Computed values

According to r²SCAN, MnBi2O6 (No. 149) has a largest atomic moment of 2.48 μB, a magnetisation of 0.00 T and a lead of parallel spins over the best other order of -16 meV per magnetic atom.

At the r²SCAN level, SnNi2Y (No. 51) shows a states at Fermi level with spin-orbit coupling of 0.59 per eV per atom.

According to r2SCAN+rVV10, VTeSe (No. 2) has a formation energy of -0.64 eV per atom.

At the r²SCAN level, FeMn3Te6 (No. 146) shows a sizes of spin moments (with spin-orbit coupling, Mn) of 4.01 μB, a sizes of spin moments (with spin-orbit coupling, Fe) of 3.47 μB, a sizes of spin moments (with spin-orbit coupling, Te) of 0.17 μB and a net spin moment (with spin-orbit coupling) of 7.36 μB per formula unit.

At the derived from diffusion Monte Carlo on cohesion (with LDA's fixed nodes) and from the RPA on formation and cohesion (on r2SCAN's orbitals) level, low-pressure Mg3BN3 shows a shortfall of the RPA's cohesive energy of 0.22 eV per atom.

According to r2SCAN+rVV10, CeRbTe4 (No. 125) has a volume of 36.6 Å³ per atom.

According to r²SCAN, La2Pd (Pnma) has a states at the Fermi level of 1.04 per eV per atom.

According to r2SCAN+U, PuMgKCl6 (No. 163) has a formation energy of -2.31 eV per atom.

According to r²SCAN, the (010) surface plane of LaAsS3 (No. 33) (S-terminated, with 2 S beneath, from the bulk band edges) has a surface electron affinity of 3.24 eV.

According to r²SCAN, Pd4MnTe (No. 12) has a nearest neighbours (Pd–Te) of 2.76 Å and a nearest neighbours (Mn–Pd) of 2.77 Å.

Experimentally, SiP2O7 (Pa-3) has a = 7.48 Å (K6_1 type). According to r2SCAN+rVV10, cubic SiP2O7 (No. 205) has a lattice constant a of 7.637 Å.

At the GGA-PBEsol level, GaCr (No. 63) shows a density of 7.872 g/cm³, a mean distance to the nearest neighbour of 2.436 Å, a lattice constant a of 2.575 Å, a lattice constant b of 9.729 Å, a lattice constant c of 4.101 Å and a mean distance from the Cr site to its 11 nearest neighbours of 2.652 Å.